Formula  Space group  Case  Theory  Remark  Result
AcAsO$_2$Ti  Cmcm  -  r2SCAN  -  closest Ti–O contact distance 1.89 angstrom; closest Ac–O contact distance 2.58 angstrom; closest Ti–As contact distance 2.71 angstrom
α-FeSi$_2$/Si(110), with interfacial Ga  -  -  r²SCAN with HSE06 band edges  this method failed its lab check  n-type Schottky barrier height 0.52 eV; p-type Schottky barrier height 0.60 eV
Li4Al3Ge3O12Cl  P-43n  -  r2SCAN  -  highest longitudinal piezoelectric constant e 0.24 C/m2; maximum longitudinal piezoelectric strain coefficient 3.0 pC/N; highest shear-mode piezoelectric charge coefficient 5.1 pC/N; abs(d$_h$) 0.0 pC/N; longitudinal g$_{max}$ 60.5 mV m/N; (k_t²)_max 1.1 %
Cd$_2$NpO$_8$Pa  Cmmm  -  r2SCAN  -  hull distance 56 meV per atom; cohesive energy of the solid 5.51 eV atom⁻¹; density 7.89 g/cc; formation energy E$_f$ calculated with spin–orbit coupling (SOC) -2.575 eV atom⁻¹
Ni$_{14}$SnV  P4/mmm  -  r2SCAN  -  enthalpy of formation 0.0 eV atom⁻¹
Fe2CoPd9  P4/mmm  -  r2SCAN  metallic, and in good metals electrons carry most of the heat  B/G 2.76; longitudinal elastic wave velocity (v$_l$) 5.01 km/s; transverse sound velocity 2.47 km/s; mean sound speed 2.78 km/s; Debye temp. 340 K; κ$_L$,min 0.94 W m⁻¹ K⁻¹
Ni2SbAsO8  Imm2  -  r2SCAN  -  net spin moment 0.2 μB per atom
AsGeP  P2$_1$  -  r²SCAN and r²SCAN+rVV10  -  largest linear electro-optic coefficient 2.66 pm/V; max. electro-optic FOM (n³r) 110 pm/V; largest n³r divided by the dielectric constant along the field 8.13 pm/V
Ca5Pt2Ge  I4/mcm  -  r2SCAN  -  N(E$_F$) including spin-orbit coupling 0.54 per eV per atom
Ga$_3$La$_2$Si  Pmm2  -  r2SCAN  -  Ga 4p electron count per atom (filled states) 2.2; occupied Ga 4p band center relative to the Fermi level -2.72 eV; Si 3p electron count per atom (filled states) 2.8; occupied Si 3p band center relative to the Fermi level -3.02 eV
AuBiMg$_4$  P4/mmm  -  HSE06  -  computed bandgap energy 0.0 eV
Ba$_2$InPd$_3$  R-3m  -  r2SCAN  -  mean Bader basin volume V$_{Bader}$ of Ba 24.7 Å^3; mean Bader basin volume V$_{Bader}$ of Pd 23.5 Å^3; mean Bader basin volume V$_{Bader}$ of In 22.2 Å^3
Al$_3$As$_7$Ga$_3$In  R3m  -0.75% (0001) biaxial strain  PBEsol  -  m$_e$* 0.05 m₀
CdMgTe$_2$  C2/m  -  PBEsol  -  average DOS within approximately ±0.4 eV of the Fermi level 0.332 states/eV per atom
La2ZrN2Te2  I4/mmm  -  r2SCAN  -  C$_{11}$ 211 GPa; C$_{12}$ 93.7 GPa; C$_{13}$ 30.1 GPa; C$_{33}$ 45.2 GPa; C$_{44}$ 39.5 GPa; C$_{66}$ 101 GPa
Cr$_2$GaO$_6$V  R3  -  r2SCAN  not the ground state  lattice constant a 5.021 angstrom; unit cell dimension c 13.57 angstrom; density 5.393 g/cc; mean NN distance 1.955 angstrom
F$_6$InPd  P-1  -  r²SCAN shifted to the HSE06 gap  -  computed excess of the optical onset over the energy gap 0.62 eV; photon energy at which the direct absorption coefficient reaches 10 μm⁻¹ 3.40 eV; α at 589 nm (direct transitions only) 0.00 per μm; ideal PCE at 0.5 μm absorber thickness (direct transitions only) 4.1 %
Zn(IO$_3$)$_2$ (zinc iodate)  P2$_1$  valence-band holes  r²SCAN + spin-orbit coupling  -  thermopower at 900 K for a doping level of 1e+18 cm⁻³ 825 μV K⁻¹; thermopower at 900 K for a doping level of 1e+19 cm⁻³ 626 μV K⁻¹; thermopower at 900 K for a doping level of 1e+20 cm⁻³ 428 μV K⁻¹; thermopower at 900 K for a doping level of 1e+21 cm⁻³ 230 μV K⁻¹
CdHg$_2$S$_6$Zn$_3$  P3m1  -  PET-MAD-S 1.6+D3(BJ) (machine-learned potential)  -  frequency of the lowest Γ-point optical mode (negative values denote imaginary frequencies) 16.76 cm-1; Tr(κ$_L$)/3 at 300 K 1.166 W m⁻¹ K⁻¹; basal-plane (⊥ c) lattice thermal conductivity at T = 300 K 1.572 W m⁻¹ K⁻¹; c-axis component of the lattice thermal conductivity tensor at 300 K 0.354 W m⁻¹ K⁻¹; orientation-averaged phonon thermal conductivity at 300 K for isotopically pure material 1.186 W m⁻¹ K⁻¹
bixbyite indium oxide  -  Sn–vacancy complex (Sn$_\text{In}$–v$_\text{In}$)  r2SCAN  -  E$_{bind}$ (positive = bound) for Sn$_\text{In}^{+}$ + v$_\text{In}^{3-}$ ⇌ (Sn$_\text{In}$–v$_\text{In}$)$^{2-}$ 1.23 eV
AsHfSbZr  P-3m1  neutral Hf antisite on the Sb site, 32-atom host supercell  HSE06  -  average DOS within approximately ±0.4 eV of the Fermi level 0.414 states/eV per atom
Mg$_2$P$_2$Sr  P-3m1  -  r²SCANh  -  volume 23 Å³ per atom
Br$_3$CsIn  Imm2  -  SevenNet-0 (machine-learned potential)  -  frequency of the lowest Γ-point optical mode (negative values denote imaginary frequencies) 16.94 cm-1
NH₄Li(H₂PO₄)₂  P2₁/c, No. 14  -  r²SCAN+rVV10  -  C$_{44}$ 18.4 GPa; C$_{55}$ 9.4 GPa; C$_{66}$ 18.1 GPa; C$_{15}$ 8.3 GPa; C$_{25}$ -5.1 GPa; C$_{35}$ -5.1 GPa
AgIn$_4$MnS$_8$  R3m  -  r2SCAN  -  phonon free energy at 50 K 34 meV per atom; phonon free energy at 100 K 30 meV per atom; phonon free energy at 200 K 11 meV per atom; phonon free energy at 298 K -19 meV per atom; phonon free energy at 600 K -151 meV per atom; phonon free energy at 1000 K -385 meV per atom
Cl$_8$MnPuTl$_2$  P-1  -  r²SCAN+U  -  VBM offset between the two spin channels 0.51 eV; E$_{CBM}$(opposite spin) − E$_{CBM}$ 1.18 eV
KCaTmBr6  P-31c  -  r²SCAN+rVV10 shifted to the HSE06 gap  -  n$_∞$ 1.74; clamped-ion dielectric permittivity ε(∞) 3.02; n(589 nm) 1.77; long-wavelength birefringence 0.011; optical anisotropy Δn (589 nm) 0.012; Abbe number V$_d$ 34
B$_{16}$O$_{48}$SbSr$_7$Zr$_8$  P-1  -  PBEsol  -  density 4.12 g/cc; E$_{compound}$ − E$_{competing}$ phases 66 meV per atom
SbSe$_3$V  Pnma  at T = 600 K  r²SCAN+rVV10  -  median v$_g$ of heat-carrying phonons along the direction of lowest κ 1.3 km/s; median relaxation time τ of the heat carriers in the most thermally resistive direction 15 ps
Hf$_{12}$O$_{23}$  P1  -  r2SCAN  -  density 8.30 g/cc; E$_{compound}$ − E$_{competing}$ phases 71 meV per atom; cohesive energy of the solid 7.73 eV atom⁻¹
AuC$_3$Ta$_4$  P6$_3$/mmc  -  r2SCAN  -  avg. Im ε$_{inter}$ for λ from 800 to 2500 nm 41
icosahedral boron arsenide (B$_6$As)  -  (10-11) face, atoms: as cut  r²SCAN+rVV10  -  surface ionization potential (semilocal DFT) 7.26 eV; surface electron affinity (semilocal DFT) 4.41 eV